Computed values

Ta2Ru3Ge (P4/mmm) by r2SCAN => E_above_hull 110 meV atom⁻¹, cohesion energy 6.78 eV/atom, total DOS at the Fermi energy 0.61 per eV per atom, bare linear specific-heat coefficient γ_b 8.64 mJ/(mol K²), mass per unit volume 13.63 g/cm^3, formation energy E_f calculated with spin–orbit coupling (SOC) -0.338 eV/atom
SrYCuSi3 (Fmmm) by r2SCAN => E_above_hull 51 meV atom⁻¹, cohesion energy 4.59 eV/atom, total DOS at the Fermi energy 0.39 per eV per atom, bare linear specific-heat coefficient γ_b 5.52 mJ/(mol K²), mass per unit volume 4.39 g/cm^3